Task: estimate the PET-OMAD-S+D3(BJ) (machine-learned potential) result for CsBaSb in P6$_3$/mmc, #194.
Answer: conventional cell volume 227.2 Å³, number of atoms in the cell 6 and volume per atom 37.86 Å³

Task: estimate the PET-OMat-S+D3(BJ) (machine-learned potential) result for PbZnTe$_2$ in P-6m2, #187.
Answer: conventional cell volume 285.4 Å³, number of formula units Z 2 and volume per atom 35.67 Å³

Q: What does r²SCAN+U give for TiVO$_3$ in Pnma, #62?
A: The conventional cell volume (Z = 4) is 201.0 Å³.

Q: What does optB88-vdW give for ZrTiBr$_8$ in P2, #3?
A: The conventional cell volume is 309.5 Å³ and the number of formula units Z is 1.

Q: What does PBEsol+D3 give for RbCdBiI6 in P312?
A: The conventional cell volume (9 atoms) is 386.7 Å³.

Q: What does r2SCAN give for CdHg4SeTe4 in P1?
A: The conventional cell volume is 342.3 Å³ and the number of atoms in the cell is 10.

Q: What does r2SCAN give for Hf in Imm2?
A: The conventional cell volume (68 atoms) is 1576 Å³ and the volume per atom is 23.17 Å³.

Q: What does r²SCAN+rVV10 give for Hg$_2$BeTe$_3$ in Cc, #9?
A: The conventional cell volume (Z = 4) is 716.4 Å³.